{"compound": "InGaSe3S2", "space_group": "Cc, monoclinic", "method": "r²SCAN+rVV10", "energy of exfoliation [meV/Å^2]": 19.2}
{"compound": "RbU3O9", "space_group": "Cmmm, orthorhombic", "method": "r²SCAN+U", "number of electrons in occupied 2p states per O atom": 4.5, "occupied O 2p band center relative to the valence band maximum [eV]": -2.93}
{"compound": "CuScHfSe4", "space_group": "Imma", "method": "r²SCAN+SOC", "remark": "The undoped crystal's own electrons and holes change the coefficient by 10 μV/K or more up to 10¹⁹ per cm³ at 300 K, up to 10²⁰ at 600 K and up to 10²⁰ at 900 K, and the second set's often at heavier doping and lower temperature too. Those values, of which some even have their sign reversed, hang on the gap, and on giving electrons and holes the same relaxation time. r2SCAN usually makes a gap too narrow. HSE06 gives these bands a gap of 0.47 eV", "intrinsic electrical conductivity in the a direction divided by the relaxation time at 300 K [×10¹⁸ per Ω m s]": 0.67, "intrinsic electrical conductivity in the a direction divided by the relaxation time at 600 K [×10¹⁸ per Ω m s]": 2.0, "intrinsic electrical conductivity in the a direction divided by the relaxation time at 900 K [×10¹⁸ per Ω m s]": 4.0, "ratio of b-axis electrical conductivity to relaxation time at 300 K without doping [×10¹⁸ per Ω m s]": 0.78, "ratio of b-axis electrical conductivity to relaxation time at 600 K without doping [×10¹⁸ per Ω m s]": 2.2, "ratio of b-axis electrical conductivity to relaxation time at 900 K without doping [×10¹⁸ per Ω m s]": 4.2}
{"compound": "CaPtP2O7", "space_group": "Imma", "method": "r2SCAN meta-GGA", "average electron effective mass [m_0]": 4.20}
{"compound": "CaPd2Ag4", "space_group": "I4/mmm, tetragonal", "method": "r2SCAN meta-GGA", "remark": "metallic, and in good metals electrons carry most of the heat", "electronic thermal conductivity from the Wiedemann–Franz law at 300 K [W/m·K]": 100, "Pugh's ratio B/G": 3.36, "longitudinal sound velocity v_L [km s⁻¹]": 3.98, "speed of sound (transverse waves) [km s⁻¹]": 1.84, "Debye sound velocity v_D [km s⁻¹]": 2.07, "Debye temperature [K]": 233, "κ_min [W/m·K]": 0.61}
{"compound": "ordered W1.5Mo0.5CuRu5", "space_group": "P4/mmm, tetragonal", "method": "PET-OMat-S (machine-learned potential)", "bulk modulus [GPa]": 271}
{"compound": "Pr2ZrS5", "space_group": "Pnma, orthorhombic", "method": "r2SCAN meta-GGA", "formation energy from the elements [eV per atom]": -2.21}
{"compound": "NbRh3Ga2", "space_group": "P4/mmm", "method": "r2SCAN meta-GGA", "G-modulus [GPa]": 104, "modulus of elasticity in tension [GPa]": 270, "Poisson's ratio": 0.30, "density ρ [g/cm3]": 10.5, "bulk modulus under hydrostatic loading [GPa]": 226, "elastic anisotropy (universal index)": 0.12}
{"compound": "InNbO4", "space_group": "Cmmm, orthorhombic", "method": "r2SCAN meta-GGA", "EFG tensor eigenvalue V_zz for In [×10²¹ V/m²]": 9.30, "indium electric field gradient (EFG) asymmetry parameter": 0.37, "magnitude of e²qQ/h at the In site [MHz]": 174, "highest In NQR frequency [MHz]": 28.6, "EFG tensor eigenvalue V_zz for Nb [×10²¹ V/m²]": -11.5, "niobium electric field gradient (EFG) asymmetry parameter": 1}
{"compound": "EuBiW2O9", "space_group": "Pnma, orthorhombic", "method": "r2SCAN meta-GGA", "number of electrons in occupied 6p states per Bi atom": 1.3, "occupied Bi 6p band center relative to the valence band maximum [eV]": -3.00, "number of electrons in occupied 5d states per W atom": 3.1, "occupied W 5d band center relative to the valence band maximum [eV]": -4.28, "number of electrons in occupied 2p states per O atom": 4.8, "occupied O 2p band center relative to the valence band maximum [eV]": -2.56}
{"compound": "LuTe3", "space_group": "Cmcm, orthorhombic", "method": "r²SCAN+SOC", "remark": "The undoped crystal's own electrons and holes change the coefficient by 10 μV/K or more up to 10²⁰ per cm³ at 300 K, up to 10²¹ at 600 K and up to 10²¹ at 900 K, and the second set's often at heavier doping and lower temperature too. Those values, of which some even have their sign reversed, hang on the overlap, and on giving electrons and holes the same relaxation time. r2SCAN can close a real gap", "intrinsic electron or hole concentration at 300 K [cm⁻³]": 4.6e+21, "intrinsic electron or hole concentration at 600 K [cm⁻³]": 4.6e+21, "intrinsic electron or hole concentration at 900 K [cm⁻³]": 4.6e+21}
{"compound": "NaAuH3", "space_group": "P-1, triclinic", "method": "r²SCAN+rVV10", "average electron effective mass [m_0]": 0.38}
{"compound": "GaSe", "space_group": "P-6m2", "system": "I on Se's site, site 2g at 0 0 0.35", "method": "HSE06 hybrid DFT", "(0/+) level relative to the valence band maximum [eV]": 1.39, "(0/+) level's depth below the conduction band minimum [eV]": 0.45, "(-/0) level relative to the valence band maximum [eV]": 1.45, "(-/0) level's depth below the conduction band minimum [eV]": 0.39}
{"compound": "SrCl2F8", "space_group": "I422", "method": "r2SCAN meta-GGA", "number of electrons in occupied 3p states per Cl atom": 3.4, "occupied Cl 3p band center relative to the valence band maximum [eV]": -4.37, "number of electrons in occupied 2p states per F atom": 5.4, "occupied F 2p band center relative to the valence band maximum [eV]": -2.62}
{"compound": "Ni11Mn3O16", "space_group": "C2/m, monoclinic", "method": "r²SCAN+U", "density ρ [g/cm3]": 6.04, "energy relative to the most stable decomposition products [meV per atom]": 17}
{"compound": "Na2Cu(CO3)(PO4)", "space_group": "P21/m", "method": "r2SCAN meta-GGA", "average Bader volume of Na [Å^3]": 8.2, "average Bader volume of Cu [Å^3]": 8.2, "average Bader volume of C [Å^3]": 3.3, "average Bader volume of P [Å^3]": 2.8, "average Bader volume of O [Å^3]": 15.7}
{"compound": "V6O7F5", "space_group": "P1, triclinic", "method": "r²SCAN+U", "hull distance [meV per atom]": 34, "density ρ [g/cm3]": 4.38}
{"compound": "Ti2V2Ru", "space_group": "I4/mmm, tetragonal", "method": "r2SCAN meta-GGA", "plasma frequency ω_p [eV]": 3.56, "v_F,rms [×10⁵ m/s]": 3.33, "resistivity–mean free path product (ρλ) [×10⁻¹⁶ Ω m²]": 14.3, "minimum plasma frequency [eV]": 2.30, "largest principal value of ω_p [eV]": 4.05, "product of bulk resistivity and mean free path (ρ_0λ) along the optimal axis [×10⁻¹⁶ Ω m²]": 11.3}
{"compound": "Nd3WO6(BO3)", "space_group": "P63, hexagonal", "method": "r2SCAN meta-GGA", "maximum longitudinal piezoelectric modulus e [C/m²]": 0.74, "effective d_33 along the optimum direction [pC/N]": 4.2, "max. piezo charge constant d (shear mode) [pC/N]": 8.6, "hydrostatic charge coefficient d_h (absolute value) [pC/N]": 4.0, "maximum longitudinal piezoelectric voltage coefficient [mV m/N]": 30.9, "(k_t²)_max [%]": 1.9}
{"compound": "EuHg", "space_group": "Pm-3m, cubic", "system": "CsCl-type starting geometry", "method": "PBEsol+D3(BJ)+U", "net magnetization [Bohr magnetons per atom]": 3.59}
{"compound": "Cs2RhF6", "space_group": "I4/mmm", "method": "r2SCAN meta-GGA", "m*_DOS (electrons) [m_0]": 5.4, "effective DOS N_c (T = 300 K) [cm⁻³]": 3.2e+20, "energy difference from the first conduction band to the next with the same spin [eV]": 2.45, "energy distance to the bottom of the conduction band of opposite spin [eV]": 2.29, "valence-band hole effective mass [m_0]": 40, "hole density-of-states effective mass [m_0]": 23}
{"compound": "melt-quenched amorphous WO3", "system": "chlorine interstitial defect, averaged over sites, E_F = E_VBM, relative to Cl2 molecules", "method": "r2SCAN meta-GGA", "remark": "the same calculation in HSE06 failed its lab check; a learned potential made the glass", "defect formation enthalpy in charge state +1 [eV]": -1.02, "defect formation enthalpy in charge state 0 [eV]": 0.69, "defect formation enthalpy in charge state -1 [eV]": 1.31}
{"compound": "SrTe2", "space_group": "I4/mcm, tetragonal", "method": "r²SCAN+SOC", "remark": "The undoped crystal's own electrons and holes change the coefficient by 10 μV/K or more up to 10¹⁸ per cm³ at 600 K and up to 10¹⁹ at 900 K, and the second set's often at heavier doping and lower temperature too. Those values, of which some even have their sign reversed, hang on the gap, and on giving electrons and holes the same relaxation time. r2SCAN usually makes a gap too narrow. HSE06 gives these bands a gap of 0.84 eV", "Seebeck coefficient at zero doping and 300 K with 1/τ(E) ∝ DOS(E) [uV/K]": 728, "Seebeck coefficient at zero doping and 600 K with 1/τ(E) ∝ DOS(E) [uV/K]": 397, "Seebeck coefficient at zero doping and 900 K with 1/τ(E) ∝ DOS(E) [uV/K]": 273}
{"compound": "La15GdO24", "space_group": "C2", "method": "r²SCAN and HSE06", "electronic dielectric constant": 3.73, "ε_ionic": 13.2, "refractive index": 1.93, "n_max − n_min": 0.001, "optical reflectivity at photon energies below E_g": 0.101, "electronic polarizability α_e [Å³ per formula unit]": 83.0}
{"compound": "ordered Mg0.25Hg0.75Se0.25Te0.75", "space_group": "Amm2, orthorhombic", "method": "WC", "remark": "doubtful: it includes the strain energy of another functional's geometry", "formation energy from the elements [eV per atom]": -0.33}
{"compound": "Rb2CuHgBr6", "space_group": "P21/c, monoclinic", "method": "r²SCAN+U+rVV10", "atomic volume [Å³ per atom]": 31.4}
{"compound": "WTe2/WSi2N4 bilayer", "method": "r²SCAN+rVV10 with HSE06 band edges", "remark": "this method failed a lab check: barrier for holes", "VBM of WSi2N4 relative to WTe2 [eV]": -1.02}
{"compound": "SrBO2(OH)", "space_group": "P21/c, monoclinic", "method": "r2SCAN meta-GGA", "m_e* at 3° from [10−1] [m_0]": 0.45, "effective electron mass at 24° to the a* axis [m_0]": 0.55, "m_e* along b [m_0]": 0.56}
{"compound": "VWPt6", "space_group": "P-6m2, hexagonal", "system": "gold at the platinum position (site 2 of 2), 1 out of 18", "method": "r2SCAN meta-GGA", "length of lattice vector a [angstrom]": 5.493, "unit cell dimension c [angstrom]": 4.603, "mean dopant-site bond length (CN = 12) [angstrom]": 2.798, "lattice volume change on a per-atom basis [%]": 0.556}
{"compound": "Ba3Si4As6", "space_group": "P21/m, monoclinic", "method": "HSE06 hybrid DFT", "computed smallest direct band-gap energy E_g,dir [eV]": 0.91, "computed band gap with SOC [eV]": 0.90}
{"compound": "Ca3LaB24", "space_group": "Cmmm, orthorhombic", "method": "r2SCAN meta-GGA", "L*": 59, "a* value": -4, "CIELAB b*": -6, "chroma C*": 8}
{"compound": "CaY2O4", "space_group": "Cmcm, orthorhombic", "system": "antisite calcium on the yttrium sublattice", "method": "r²SCAN with HSE06 band edges", "remark": "further charges may be stable", "ZPL energy for electron capture by the 0 charge state [eV]": 3.75, "reorganization energy for electron capture by the q = 0 defect [eV]": 1.18, "average phonon energy ⟨ħω⟩ for electron trapping at a defect of charge 0 [meV]": 51, "lower bound on the HR factor for electron capture at charge 0": 23.1, "classical ΔE_b for nonradiative electron capture at charge 0 [eV]": 1.40, "luminescence band maximum for radiative capture of an electron by the defect with charge 0 [eV]": 2.57}